At the r²SCAN with HSE06 band edges level, KCuZrSe3 (Cmcm) (remark: only lower bounds) shows a p-type pinning level above the valence band edge of -0.62 eV and an n-type doping limit below the CBM of -0.07 eV.
At the r²SCAN+rVV10 level, spinel MgTm₂Se₄ (at 600 K) shows a cubic anharmonic force as a percentage of the harmonic force at classical thermal displacements of 28, a percentage of the inverse lifetime of heat-carrying phonons due to four-phonon collisions of 18 and a coherence contribution to lattice thermal conductivity in percent of 8.
At the GGA-PBEsol level, NaPt2S3 (R-3m) (on the lattice of NaPt2Se3) shows a wavenumber of the lowest-lying optical phonon at the Brillouin zone centre (negative if imaginary) of 43.85 cm^-1.
According to r²SCAN, ZrTm₄N₅ (I4/m) has a V/N of 13.2 Å^3/atom.